LiScAu (Cmcm) by BEEF-vdW => unit cell volume (12 atoms) 227.4 Å³, volume per atom 18.95 Å³
NaBaSrO6Cl (F-43m, #216) by MACE-MPA-0 (machine-learned potential) => unit-cell volume 539.3 Å³, number of atoms in the cell 40
hafnium vanadium carbide HfV2C2 (R-3m, #166) by AM05 => unit-cell volume (hexagonal axes, Z = 3) 170.1 Å³
rubidium lithium mercury telluride RbLiHgTe2 (I-4m2, #119) by PET-OMAD-S (machine-learned potential) => cell volume V (Z = 2) 309.5 Å³